| Crystal | Space group | Theory | Result |
|---|---|---|---|
| CeCl3·7H2O | No. 2 | r2SCAN+rVV10 | volume of the conventional unit cell 522.5 Å³; number of formula units Z 2 |
| Cl3Cr7Se9 | No. 1 | r²SCAN | unit cell volume (Z = 1) 412.5 Å³; volume per atom 21.71 Å³ |
| face-centered cubic Pt | - | TPSS | volume of the unit cell (4 atoms) 61.39 Å³ |
| CInMgTa | No. 187 | GGA-PBEsol | volume of the conventional unit cell (8 atoms) 129.3 Å³ |
| HgPb3SSe3 | No. 6 | PET-OMAD-S (machine-learned potential) | volume of the conventional unit cell (8 atoms) 256.2 Å³ |
| BaMn2SbSn | No. 129 | r²SCAN | volume of the unit cell (Z = 2) 272.3 Å³ |
| ordered In0.25Ga0.5Al0.25P | No. 121 | GFN1-xTB (tight binding) | cell volume V (16 atoms) 365.3 Å³ |
| Al2BIn2P5 | No. 8 | r²SCAN | cell volume (20 atoms) 406.0 Å³ |